Calculated properties

We ran DFT-r2SCAN on BiB2O4F (P32) (remark: signs depend on the cell's orientation) and found that its ionic part of the EO coefficient r33 is 3.35 pm/V, its ionic part of the EO coefficient r22 is 1.31 pm/V, its ionic part of the EO coefficient r51 is 1.34 pm/V, its ionic part of the EO coefficient r13 is 1.30 pm/V, its ionic part of the EO coefficient r41 is -0.11 pm/V and its ionic part of the EO coefficient r11 is 0.12 pm/V. When Ba3La4O9 (R3) is calculated with DFT-r2SCAN (remark: signs depend on the cell's orientation), the ionic part of the EO coefficient r11 is 2.91 pm/V, the ionic part of the EO coefficient r33 is -2.53 pm/V, the ionic part of the EO coefficient r22 is 1.28 pm/V, the ionic part of the EO coefficient r13 is -0.86 pm/V, the ionic part of the EO coefficient r51 is -0.42 pm/V and the ionic part of the EO coefficient r41 is 0.10 pm/V. We ran DFT-r2SCAN on Al3 Ca1 O7 Y1 (P2_1) (remark: signs depend on the cell's orientation) and found that its ionic part of the EO coefficient r63 is -0.64 pm/V, its ionic part of the EO coefficient r32 is -0.67 pm/V, its ionic part of the EO coefficient r52 is -0.44 pm/V, its ionic part of the EO coefficient r22 is -0.25 pm/V, its ionic part of the EO coefficient r41 is -0.07 pm/V and its ionic part of the EO coefficient r43 is 0.15 pm/V. When MgZrIrAl (F-43m) is calculated with DFT-r2SCAN (remark: signs depend on the cell's orientation), the ionic part of the EO coefficient r41 is -0.52 pm/V. We ran r2SCAN and r2SCAN+rVV10 on B3 MgTe (remark: signs depend on the cell's orientation) and found that its ionic part of the EO coefficient r41 is 0.39 pm/V. We ran r2SCAN and r2SCAN+rVV10 on S1 Se2 (P2_1) (remark: signs depend on the cell's orientation) and found that its ionic part of the EO coefficient r22 is 3.78 pm/V, its ionic part of the EO coefficient r63 is 1.12 pm/V, its ionic part of the EO coefficient r41 is -0.10 pm/V, its ionic part of the EO coefficient r52 is 0.09 pm/V, its ionic part of the EO coefficient r43 is 0.71 pm/V and its ionic part of the EO coefficient r61 is 0.21 pm/V. When Nb1 Pt2 Sn2 Y1 (Pmn2_1) is calculated with DFT-r2SCAN (remark: signs depend on the cell's orientation), the ionic part of the EO coefficient r51 is 0.67 pm/V, the ionic part of the EO coefficient r33 is -0.12 pm/V, the ionic part of the EO coefficient r13 is 0.52 pm/V, the ionic part of the EO coefficient r23 is -0.45 pm/V and the ionic part of the EO coefficient r42 is -0.48 pm/V. We ran DFT-r2SCAN on Ba1 O8 Sr1 W2 (I-4m2) (remark: signs depend on the cell's orientation) and found that its ionic part of the EO coefficient r13 is 0.35 pm/V and its ionic part of the EO coefficient r51 is -0.19 pm/V. When half-Heusler TiRhSb (F-43m) is calculated with DFT-r2SCAN (remark: signs depend on the cell's orientation), the ionic part of the EO coefficient r41 is -1.07 pm/V. When Ca1 Cu2 Se4 Si1 (I-42m) is calculated with DFT-r2SCAN (remark: signs depend on the cell's orientation), the ionic part of the EO coefficient r41 is 1.21 pm/V and the ionic part of the EO coefficient r63 is -0.09 pm/V.